DFT (r2SCAN) run on CsCu4S3 in P4/mmm finished: density = 5.31 g/cm³, energy above competing phases = 14 meV/atom, cohesive energy = 3.67 eV/atom, states at Fermi level = 0.49 per eV per atom
DFT (r2SCAN) run on RhLa in No. 63 finished: density = 8.50 g/cm³, energy above competing phases = 43 meV/atom, cohesive energy = 5.45 eV/atom, states at Fermi level = 0.34 per eV per atom
DFT (r2SCAN) run on CuPtNi2N in No. 123 finished: density = 11.85 g/cm³, energy above competing phases = 95 meV/atom, cohesive energy = 4.73 eV/atom, states at Fermi level = 0.60 per eV per atom
DFT (r2SCAN) run on thorium monosulfide in No. 194 finished: density = 9.26 g/cm³, energy above competing phases = 55 meV/atom, cohesive energy = 6.43 eV/atom, states at Fermi level = 0.62 per eV per atom [experiment: ThS (Fm-3m): cohesive energy = 6.55 eV per atom (heat of atomization); ThS (cubic, Fm-3m): density = 9.5 g/cm³ (293 K)]
DFT (r2SCAN) run on CsHoS2 in R-3m finished: density = 5.23 g/cm³, energy above competing phases = -80 meV/atom
r²SCAN+rVV10 run on LaBiNb2O8 in C2 finished: density = 6.85 g/cm³, energy above competing phases = 7 meV/atom, cohesive energy = 6.50 eV/atom
DFT (r2SCAN) run on ZnLu3N in No. 221 finished: density = 10.24 g/cm³, cohesive energy = 4.80 eV/atom, states at Fermi level = 0.286 per eV per atom
DFT (r2SCAN) run on zinc blende cadmium selenide in No. 216 finished: density = 5.51 g/cm³, cohesive energy = 2.56 eV/atom [experiment: density = 5.7 g/cm³ (zincblende, 300 K); CdSe (P63mc): cohesive energy = 484 kJ/mol (heats of formation)]
DFT-PBEsol run on SrMg2As2 in I4/mmm finished: density = 4.00 g/cm³
DFT (r2SCAN) run on Ra2MnReO6 in Fm-3m finished: density = 9.23 g/cm³, energy above competing phases = 10 meV/atom, cohesive energy = 5.49 eV/atom, states at Fermi level = 0.30 per eV per atom
DFT (r2SCAN) run on HfCuNaSe3 in No. 63 finished: density = 6.36 g/cm³, energy above competing phases = 15 meV/atom, cohesive energy = 4.37 eV/atom
DFT-PBE run on K2MgH4 in I4/mmm finished: density = 1.59 g/cm³, energy above competing phases = -13 meV/atom, cohesive energy = 2.01 eV/atom
DFT-PBEsol run on Fe4Nb4Sb3As in No. 215 finished: density = 8.681 g/cm³, mean distance to the nearest neighbour = 2.510 Å, lattice constant a = 5.829 Å, mean distance from Sb to its 4 nearest neighbours = 2.539 Å, mean distance from As to its 4 nearest neighbours = 2.480 Å
r²SCAN+rVV10 run on BaOHF in No. 44 finished: density = 4.52 g/cm³, energy above competing phases = 57 meV/atom, cohesive energy = 4.84 eV/atom
vdW-DF3-opt2 run on CdKI3 in No. 63 finished: density = 4.88 g/cm³, energy above competing phases = 15 meV/atom
DFT (r2SCAN) run on Rh2Rb8O9 in No. 2 finished: density = 3.99 g/cm³, energy above competing phases = 25 meV/atom, cohesive energy = 3.45 eV/atom
DFT (r2SCAN) run on PdBF5 in No. 2 finished: density = 4.09 g/cm³, energy above competing phases = -11 meV/atom, cohesive energy = 4.43 eV/atom
hybrid DFT (HSE06) run on NaLi3MgC3O9 in No. 6 finished: density = 2.21 g/cm³, energy above competing phases = 39 meV/atom
DFT (r2SCAN) run on PtSc4B2As in No. 140 finished: density = 6.20 g/cm³, cohesive energy = 5.56 eV/atom, states at Fermi level = 0.489 per eV per atom
DFT (r2SCAN) run on FeMgK2H6 in No. 225 finished: density = 2.53 g/cm³, energy above competing phases = 123 meV/atom, cohesive energy = 2.36 eV/atom
DFT (r2SCAN) run on GaCu2TlSe4 in No. 121 finished: density = 6.29 g/cm³, energy above competing phases = 18 meV/atom, cohesive energy = 3.29 eV/atom, states at Fermi level = 0.06 per eV per atom
r²SCAN+rVV10 run on PbRb2Br2Cl4 in No. 139 finished: density = 4.09 g/cm³, energy above competing phases = 30 meV/atom, cohesive energy = 2.94 eV/atom
DFT (r2SCAN) run on Sn3Ru2 in No. 116 finished: density = 9.69 g/cm³, energy above competing phases = -9 meV/atom, cohesive energy = 4.63 eV/atom
DFT (r2SCAN) run on Ga6Pt7Sc4 in No. 229 finished: density = 11.68 g/cm³, energy above competing phases = -43 meV/atom, cohesive energy = 5.38 eV/atom, states at Fermi level = 0.28 per eV per atom
DFT (r2SCAN) run on KGaGe2O6 in C2221 finished: density = 3.55 g/cm³, energy above competing phases = 31 meV/atom, cohesive energy = 4.79 eV/atom
DFT (r2SCAN) run on Al2NbTi in No. 123 finished: density = 4.97 g/cm³, energy above competing phases = -6 meV/atom, cohesive energy = 5.00 eV/atom, states at Fermi level = 0.52 per eV per atom
r²SCAN+rVV10 run on Ta7Te4 in No. 38 finished: density = 11.12 g/cm³, energy above competing phases = 203 meV/atom, cohesive energy = 6.29 eV/atom, states at Fermi level = 0.56 per eV per atom
r²SCAN+rVV10 run on YCaN2H in No. 160 finished: density = 4.22 g/cm³, cohesive energy = 5.02 eV/atom
DFT (r2SCAN) run on LaLiO2 in No. 29 finished: density = 5.70 g/cm³, cohesive energy = 5.78 eV/atom
r²SCAN+U run on Fe2CaF6 in No. 70 finished: density = 3.60 g/cm³, energy above competing phases = 61 meV/atom
DFT (r2SCAN) run on cobalt oxyhydroxide in No. 58 finished: density = 5.64 g/cm³, energy above competing phases = 16 meV/atom, cohesive energy = 4.42 eV/atom [experiment: CoO2H (R-3m): density = 4.6 g/cm³]
DFT (r2SCAN) run on Zn2PdNi2 in No. 139 finished: density = 9.60 g/cm³, energy above competing phases = 56 meV/atom, cohesive energy = 3.55 eV/atom, states at Fermi level = 0.49 per eV per atom